Calculated properties

Ca2BiCrO6 (P21/m), temperature: 600 K by r2SCAN+U → third- to second-order force ratio F_3/F_2 in percent at classical thermal displacements 23, % of heat-carrying phonon scattering from 4ph processes 19, coherences' conductivity κ_C as a percentage of total lattice thermal conductivity 34